Simulation summary

In₂Mg₄Y (P4₂/mnm)
functional: r2SCAN
energy above hull: 59 meV/atom
cohesive energy: 2.49 eV/atom
states at Fermi level: 0.47 per eV per atom
unenhanced Sommerfeld coefficient: 7.77 mJ/(mol K²)
density: 4.10 g/cm³

ZnTiSc₂ (P4/mmm)
functional: r2SCAN
energy above hull: 68 meV/atom
cohesive energy: 3.71 eV/atom
states at Fermi level: 0.58 per eV per atom
unenhanced Sommerfeld coefficient: 5.48 mJ/(mol K²)
density: 4.23 g/cm³

Rh₄SiB (C2/c)
functional: r2SCAN
energy above hull: 42 meV/atom
cohesive energy: 5.93 eV/atom
states at Fermi level: 0.56 per eV per atom
unenhanced Sommerfeld coefficient: 7.86 mJ/(mol K²)
density: 9.48 g/cm³

FeNbB (Pmma)
functional: r2SCAN
energy above hull: 80 meV/atom
cohesive energy: 6.25 eV/atom
states at Fermi level: 0.45 per eV per atom
unenhanced Sommerfeld coefficient: 3.18 mJ/(mol K²)
density: 7.92 g/cm³

InIrLa₂ (P4/mmm)
functional: r2SCAN
energy above hull: 107 meV/atom
cohesive energy: 4.99 eV/atom
states at Fermi level: 0.65 per eV per atom
unenhanced Sommerfeld coefficient: 6.16 mJ/(mol K²)
density: 8.92 g/cm³
formation energy with spin-orbit coupling: -0.632 eV/atom

MgNi2-type Fe₂Zr
functional: r2SCAN
energy above hull: 0.0 meV/atom
cohesive energy: 5.20 eV/atom
states at Fermi level: 0.61 per eV per atom
unenhanced Sommerfeld coefficient: 4.29 mJ/(mol K²)
density: 7.50 g/cm³
experiment: Fe2Zr (C15 Laves, Fd-3m): density 7614 kg/m³ (polycrystal, theoretical density from lattice constant, XRD)

Al₃CuZr₃Si₂ (P6̄2m)
functional: r2SCAN
energy above hull: 30 meV/atom
cohesive energy: 5.24 eV/atom
states at Fermi level: 0.23 per eV per atom
unenhanced Sommerfeld coefficient: 4.77 mJ/(mol K²)
density: 5.28 g/cm³

Zr₃YC₂S₂ (P3m1)
functional: r2SCAN
energy above hull: 82 meV/atom
cohesive energy: 6.81 eV/atom
states at Fermi level: 0.37 per eV per atom
unenhanced Sommerfeld coefficient: 6.96 mJ/(mol K²)
density: 5.74 g/cm³

ordered Sc₃In₀.₅Ga₀.₅ (Pm3̄)
functional: r2SCAN
energy above hull: 98 meV/atom
cohesive energy: 3.97 eV/atom
states at Fermi level: 0.91 per eV per atom
unenhanced Sommerfeld coefficient: 8.56 mJ/(mol K²)
density: 4.27 g/cm³

BiNiLa₂ (Pnma)
functional: r2SCAN+rVV10
energy above hull: 0.0 meV/atom
cohesive energy: 4.77 eV/atom
states at Fermi level: 0.21 per eV per atom
unenhanced Sommerfeld coefficient: 1.96 mJ/(mol K²)
density: 7.89 g/cm³
formation energy with spin-orbit coupling: -0.776 eV/atom

AgPt₅Ba₁₂ (C2/m)
functional: r2SCAN+rVV10
energy above hull: 14 meV/atom
cohesive energy: 3.94 eV/atom
states at Fermi level: 0.55 per eV per atom
unenhanced Sommerfeld coefficient: 23.2 mJ/(mol K²)
density: 5.55 g/cm³
formation energy with spin-orbit coupling: -0.536 eV/atom

ordered Ba₀.₅Sr₀.₅Cu₂ (Immm)
functional: r2SCAN
energy above hull: 47 meV/atom
cohesive energy: 3.24 eV/atom
states at Fermi level: 0.38 per eV per atom
unenhanced Sommerfeld coefficient: 2.64 mJ/(mol K²)
density: 5.70 g/cm³

Al₂PdFe (P4/mmm)
functional: r2SCAN
energy above hull: 10 meV/atom
cohesive energy: 4.57 eV/atom
states at Fermi level: 0.25 per eV per atom
unenhanced Sommerfeld coefficient: 2.32 mJ/(mol K²)
density: 6.91 g/cm³

Pt₃ZnO₈ (R3̄m)
functional: r2SCAN+rVV10
energy above hull: 160 meV/atom
cohesive energy: 4.21 eV/atom
states at Fermi level: 0.26 per eV per atom
unenhanced Sommerfeld coefficient: 7.4 mJ/(mol K²)
density: 9.30 g/cm³
formation energy with spin-orbit coupling: -0.661 eV/atom

Cd₂Ba₅Sb₅F (Cmcm)
functional: r2SCAN+rVV10
energy above hull: 0.0 meV/atom
cohesive energy: 3.66 eV/atom
states at Fermi level: 0.05 per eV per atom
unenhanced Sommerfeld coefficient: 1.4 mJ/(mol K²)
density: 5.80 g/cm³
formation energy with spin-orbit coupling: -1.456 eV/atom

GaAu₄Cu₅ (P1̄)
functional: r2SCAN
energy above hull: 21 meV/atom
cohesive energy: 3.66 eV/atom
states at Fermi level: 0.29 per eV per atom
unenhanced Sommerfeld coefficient: 6.8 mJ/(mol K²)
density: 13.63 g/cm³
formation energy with spin-orbit coupling: -0.073 eV/atom